Formula  Space group  Theory  Remark  E_f [eV per atom]  measured
AcAlCl6  C2  r2SCAN+rVV10  -  -2.34  -
MgHg3Zn2O6  P3m1  r2SCAN+rVV10  -  -1.12  -
ordered Hf0.5Zr0.5C  P4/mmm  PET-OMat-S (machine-learned potential)  -  -0.96  -
CeB3C  P4/mbm  GGA-PBE  -  -0.41  -
Al4PAsSb2  I-42m  PET-OMat-S+D3(BJ) (machine-learned potential)  -  -0.23  -
TlSc2PS2  P-3m1  rev-vdW-DF2  -  -1.50  -
Rb4Cl3F  Pm-3m  r²SCAN  doubtful: it includes the strain energy of another functional's geometry  -2.31  -
CsCl-type AuZn  -  GGA-PBEsol  -  -0.23  formation enthalpy -46.1 kJ/mol (298 K)
K3AgO2  R-3c  r2SCAN+rVV10  -  -1.06  -
Sr2NiTaO6  C2/m  r²SCAN  -  -2.73  -
(HF)(NOF3)  P21  r2SCAN+rVV10  -  -0.90  -
HoAg2Tl  Fm-3m  GGA-PBEsol  -  -0.28  -